* PdTe8Ti4 (C2/m): DFT-r2SCAN volume of the unit cell (26 atoms) 676.5 Å³
* Cu3NiTi12 (I4/mmm): DFT-PBEsol cell volume 483.5 Å³, number of atoms in the cell 32, volume per atom 15.11 Å³
* YScCO (R-3m): SevenNet-0 (machine-learned potential) unit cell volume (hexagonal axes) 374.5 Å³, number of formula units Z 6
* B2 AlSc: DFT-r2SCAN volume of the conventional unit cell 38.27 Å³, number of formula units Z 1